Computed values

- BaSrLaO3 (C2/c): r2SCAN volume of the conventional unit cell (24 atoms) 439.5 Å³
- TaNbN2 (Cmc2_1): PBEsol unit-cell volume 170.4 Å³, number of formula units Z 4